C2H9B7Sb2 in Pna21 was studied in r²SCAN+rVV10, where its unit cell volume equals 874.4 Å³ and its number of formula units Z equals 4.
Within GFN1-xTB (tight binding), ReMo3SSe7 in P3m1 (remark: doubtful: it relaxed to a cell whose proportions differ from the given one's by over 8%) is found to have a unit cell volume (12 atoms) of 235.0 Å³.
BeCdSn2P4 in I-4 was studied in DFT-HSE06, where its unit cell volume (16 atoms) equals 358.4 Å³ and its volume per atom equals 22.40 Å³.
Within DFT-HSE06, Y5Ga4 in C2/m is found to have a unit cell volume of 450.0 Å³ and a number of formula units Z of 2.
Ta2TeSe2 in P21/m was studied in r²SCAN+rVV10, where its unit cell volume (10 atoms) equals 215.4 Å³ and its volume per atom equals 21.54 Å³.
Within DFT (LDA), BN in Fmm2 is found to have a unit cell volume of 68.46 Å³ and a number of formula units Z of 4.
Ca8CuZn2 in Cm was studied in DFT-r2SCAN, where its unit cell volume equals 743.2 Å³ and its number of formula units Z equals 2.
Zr2TiSe4Te2 in C2/m was studied in HSE06+D3(BJ), where its unit cell volume equals 436.5 Å³, its number of formula units Z equals 2 and its volume per atom equals 24.25 Å³.